{"formula": "triclinic NaYP2S6", "sg": "P-1", "case": "neutral phosphorus-on-sulfur antisite defect (site 5 of 6), pure-element reservoirs, 40-atom supercell", "xc": "HSE06", "remark": "doubtful: it includes the strain energy of another functional's geometry", "E_f [eV]": 2.23}
{"formula": "rhombohedral SrMg2YAu4", "sg": "R-3m", "case": "neutral missing magnesium atom, pure-element reservoirs, 32-atom supercell", "xc": "PET-OMAD-S (machine-learned potential)", "E_f [eV]": 1.40}
{"formula": "monoclinic WSTe", "sg": "Cm", "case": "neutral missing sulfur atom (site 3 of 4), pure-element reservoirs, 24-atom supercell", "xc": "HSE06", "remark": "doubtful: it includes the strain energy of another functional's geometry", "E_f [eV]": 3.37}
{"formula": "Ti4C3O", "sg": "R-3m", "case": "neutral N interstitial, 32-atom cell, from the pure elements", "xc": "mBEEF", "remark": "doubtful: it includes the strain energy of another functional's geometry", "E_f [eV]": 1.61}